Simulation summary

According to r2SCAN with the coupling to phonons, LaPt (Cmcm) has a γ (r2SCAN) of 4.91 mJ/(mol K²). Experiment gives LaPt (Cmcm) a Sommerfeld coefficient of 6 mJ/(mol K²).